Ca2PtNiN [P4/mmm] by PBEsol → unit cell volume (Z = 1) 84.46 Å³, volume per atom 16.89 Å³
Mo₂Ta₃Ti [#123] by PBEsol → unit-cell volume (6 atoms) 99.37 Å³